Simulation summary

Crystal; Space group; Functional; C46 [GPa]
monoclinic LiHoO2; P2_1/c, No. 14; DFT-r2SCAN; -0.5